Calculated properties

Zr6CuBi2 in P-62m
functional: r²SCAN
CIELAB lightness L*: 76
a* (CIELAB colour): 1
CIELAB b*: 4
C* (CIELAB color): 4